Calculated properties

Compound & Space group & Functional & Result \\
\hline
Li$_{6}$La$_{2}$Al$_{6}$Ti$_{2}$O$_{19}$ & R$\bar{3}$ & r2SCAN+U & unit cell volume (hexagonal axes) 1021 Å³; number of formula units Z 3 \\
NbTcSi & P-62m & DFT (r2SCAN) & unit cell volume (9 atoms) 132.8 Å³ \\
Zr$_{2}$O & P312 & DFT (PBEsol) & unit cell volume 280.6 Å³; number of atoms in the cell 18 \\
C$_{6}$H$_{6}$N$_{2}$OTe$_{2}$ & P2$_{1}$ & r2SCAN+D3(BJ) & volume of the unit cell 410.3 Å³; number of atoms in the cell 34; volume per atom 12.07 Å³ \\
Au & Fm$\bar{3}$m & AM05 & volume of the unit cell 67.65 Å³; number of atoms in the cell 4; volume per atom 16.91 Å³ \\
Ga$_{3}$Sn & Cm & DFT (PBEsol) & volume of the conventional unit cell 173.8 Å³; number of atoms in the cell 8 \\
SnGeSi$_{3}$ & Imm2 & GFN1-xTB (tight binding) & unit cell volume 481.9 Å³; number of formula units Z 4 \\
Sr$_{2}$GaSbO$_{6}$ & P4/mbm & DFT (PBEsol) & unit cell volume (20 atoms) 245.6 Å³ \\